DFT results

We ran r²SCAN on Bi2CuO4 (I4cm) and found that its vibrational entropy (50 K) is 22.4 J/(mol K), its vibrational entropy (100 K) is 58.8 J/(mol K), its vibrational entropy (200 K) is 124.6 J/(mol K), its vibrational entropy (298 K) is 177.1 J/(mol K), its vibrational entropy (600 K) is 285.6 J/(mol K) and its vibrational entropy (1000 K) is 371.7 J/(mol K).
When Ti2Cr2N3 (I4/mmm) (+2.25% shear strain between [110] and [001]) is calculated with PBEsol+DMFT, the electronic heat capacity coefficient γ is 26.509 mJ/(mol K²).
We ran r2SCAN+rVV10 on WMo3S8 (P-6m2, No. 187) and found that its isochoric heat capacity (50 K) is 30 J/(mol K), its isochoric heat capacity (100 K) is 98 J/(mol K), its isochoric heat capacity (200 K) is 206 J/(mol K), its isochoric heat capacity (298 K) is 250 J/(mol K), its isochoric heat capacity (600 K) is 286 J/(mol K) and its isochoric heat capacity (1000 K) is 294 J/(mol K).
We ran r²SCAN on amorphous Co84Zr16 (remark: a learned potential made the glass; some cells are partly ordered) and found that its vibrational entropy at 300 K is 3.79 k_B per atom and its zero-point energy is 33.5 meV/atom.
We ran r2SCAN+rVV10 on KThPt2Sb2 (P-3m1, No. 164) and found that its energy above hull is 5 meV/atom, its cohesive energy is 5.13 eV/atom, its states at Fermi level is 0.29 per eV per atom, its unenhanced Sommerfeld coefficient is 4.08 mJ/(mol K²), its density is 9.14 g/cm³ and its formation energy with spin-orbit coupling is -0.933 eV/atom.
We ran r²SCAN on Hf2Co2Pt2ZnAl (P-4m2, No. 115) and found that its energy above hull is 19 meV/atom, its cohesive energy is 5.59 eV/atom, its states at Fermi level is 0.27 per eV per atom, its unenhanced Sommerfeld coefficient is 5.12 mJ/(mol K²), its density is 13.05 g/cm³ and its formation energy with spin-orbit coupling is -0.768 eV/atom.
When Ce2GaNbN5 (Cmc21) is calculated with r²SCAN, the energy above hull is 71 meV/atom, the cohesive energy is 5.84 eV/atom, the states at Fermi level is 0.34 per eV per atom, the unenhanced Sommerfeld coefficient is 7.29 mJ/(mol K²) and the density is 7.50 g/cm³.
We ran r²SCAN on SrMg3Pd2 (P6/mmm) and found that its energy above hull is 10 meV/atom, its cohesive energy is 3.05 eV/atom, its states at Fermi level is 0.50 per eV per atom, its unenhanced Sommerfeld coefficient is 7.02 mJ/(mol K²) and its density is 4.71 g/cm³.